Computed values

Task: estimate the full matrix elements in PBEsol, on HSE06's bands result for potassium magnesium hydride [Pm$\bar{3}$m, cubic] (carriers: holes).
Answer: hole mobility calculated with full matrix elements 200 cm² V⁻¹ s⁻¹